Simulation summary

At the r²SCAN+D4 level, lead sesquioxide (Pb2O3) (#14) shows a conventional cell volume of 309.2 Å³ and a number of formula units Z of 4.

According to r2SCAN, YMgPd2As2 (#194) has a conventional cell volume of 218.8 Å³, a number of formula units Z of 2 and a volume per atom of 18.23 Å³.